Formula	Space group	Functional	Remark	Result
rock-salt yttrium(III) nitride	Fm-3m	DFT-r2SCAN	-	cell volume (8 atoms) 117.4 Å³
caesium orthovanadate (Cs₃VO₄)	Imm2	DFT-r2SCAN	-	cell volume (Z = 2) 382.5 Å³; volume per atom 23.91 Å³
V₂FeAg₂RbO₈	P-3	DFT-r2SCAN	-	cell volume 191.4 Å³; number of atoms in the cell 14
Al₃PtRu₂	Cmmm	HISS	-	cell volume 158.6 Å³; number of formula units Z 2
GaIn₂AsSb₂	P3m1	DFT-PBEsol	-	cell volume 183.0 Å³; number of atoms in the cell 6; volume per atom 30.50 Å³
C14 Fe₂Sc	P6₃/mmc	DFT (LDA)	-	cell volume 151.9 Å³; number of atoms in the cell 12
mercury monoxide (HgO)	R3m	BEEF-vdW	doubtful: it relaxed to a cell whose proportions differ from the given one's by over 8%	cell volume (hexagonal axes) 575.4 Å³; number of formula units Z 15
Be₂LiNa₂F₇	P-42₁m	DFT-HSE06	-	cell volume 280.3 Å³; number of formula units Z 2
Al₄Ga₃Sb₇	R3m	DFT-r2SCAN	-	cell volume (hexagonal axes) 1227 Å³; number of formula units Z 3
CrPb₂Se₂Te	P3m1	MACE-MPA-0 (machine-learned potential)	doubtful: it relaxed to a cell whose proportions differ from the given one's by over 8%	cell volume 163.9 Å³; number of atoms in the cell 6; volume per atom 27.32 Å³
Sn₂Ca	R-3m	DFT-r2SCAN	-	cell volume (hexagonal axes, 9 atoms) 283.5 Å³
IrRu	Pm-3m	CHGNet 0.3.0 (machine-learned potential)	-	cell volume (Z = 1) 29.28 Å³
sphalerite-type copper monofluoride	-	rVV10	-	cell volume 114.6 Å³; number of formula units Z 4
VMnCsO₄	P1	r²SCAN+U	-	cell volume (Z = 3) 440.2 Å³
NbYCd₂O₆	Fm-3m	DFT-r2SCAN	-	cell volume (Z = 4) 561.5 Å³; volume per atom 14.04 Å³
LaAuAs	P3m1	PET-OMAD-S (machine-learned potential)	-	cell volume (3 atoms) 69.93 Å³
CdLi₂SiTe₄	I-42m	rev-vdW-DF2	-	cell volume (Z = 2) 486.8 Å³; volume per atom 30.43 Å³
GaHg₂NaPo₄	I-42m	r²SCAN+rVV10	-	cell volume (Z = 2) 597.4 Å³; volume per atom 37.34 Å³
A15 AuNb₃	-	OFR2	-	cell volume 139.2 Å³; number of atoms in the cell 8
CdO	F-43m	SevenNet-0+D3(BJ) (machine-learned potential)	-	cell volume (Z = 4) 133.2 Å³; volume per atom 16.65 Å³
Mg₃₅ThB₇₂	Cm	DFT-r2SCAN	-	cell volume 2112 Å³; number of formula units Z 2; volume per atom 9.780 Å³
PbSn₂STe₂	Cm	DFT-PBEsol	-	cell volume 349.6 Å³; number of formula units Z 2
Sc₂NH₂F₅	C2	DFT-r2SCAN	-	cell volume (20 atoms) 246.0 Å³
MoW₂NbS₈	P3m1	GFN1-xTB (tight binding)	-	cell volume 204.1 Å³; number of formula units Z 1
YCo2Si2	I4/mmm	DFT-PBEsol	-	cell volume 142.1 Å³; number of atoms in the cell 10
TiCo4Be3	P4/mmm	DFT-r2SCAN	-	cell volume (Z = 1) 76.64 Å³
CoTeBr	R3m	r²SCAN+rVV10	-	cell volume (hexagonal axes) 210.1 Å³; number of atoms in the cell 9
PtMo₂W	Amm2	DFT-r2SCAN	-	cell volume 247.9 Å³; number of atoms in the cell 16
rock-salt mercury(II) sulfide	Fm-3m	DFT-PBEsol	-	cell volume (Z = 4) 163.1 Å³; volume per atom 20.39 Å³
Sr3Zn2	Cmmm	DFT-r2SCAN	-	cell volume (10 atoms) 363.7 Å³
scandium sesquitelluride (Sc₂Te₃)	P6₃/mcm	r²SCAN+rVV10	-	cell volume 297.7 Å³; number of atoms in the cell 10
NiPtFeMn	Pmmm	DFT-PBEsol	-	cell volume 49.02 Å³; number of atoms in the cell 4